Computed values

We ran revPBE on trigonal PdNi₂ intermetallic in P3̄m1 and found that its total magnetization is 1.65 μB per formula unit. When tetragonal yttrium rhodium silicide (YRhSi₃) in I4mm is calculated with r2SCAN meta-GGA, the total magnetization is 0.00 μB per formula unit. We ran r2SCAN meta-GGA on orthorhombic Lu₂NiPt intermetallic in Amm2 and found that its total magnetization is 0.00 μB per formula unit. We ran r2SCAN meta-GGA on monoclinic Li₃RbSiO₄ in P2 and found that its total magnetization is 0.00 μB per formula unit.